Simulation summary

compound  space group  theory  result
Y3RhGe3  C2/m  HSE06 hybrid DFT  calculated VBM–CBM gap 0.00 eV
Ta2VMn3  P-3m1  r2SCAN meta-GGA  rms electron velocity at the Fermi level 6.78 10⁵ m/s; ħω_p,a 4.62 eV; plasma frequency ωp along b 4.62 eV; ħω_p,c 4.63 eV